DFT results

crystal  symmetry  theory  result
Zn3In2Te6  R3  HSE06  calculated bandgap energy 1.56 eV
FrRbK2OCl2  I4mm  PET-MAD-S 1.6 (machine-learned potential)  volume 33.4 A^3/atom